Within r2SCAN+rVV10, C8H12N6NiO6 (P21/c) is found to have a C46 of 4.3 GPa.